Calculated properties

Compound	Space group	Functional	Spin-spiral stabilization energy relative to the most stable collinear configuration [meV per magnetic atom]	Twist rate of the spin spiral [° per nm]	Departure from collinearity between the closest mutually rotated neighbouring moments in the spiral [°]
hexagonal MnZrO3	P6_3cm, no. 185	r2SCAN+U	0.0	0	0.00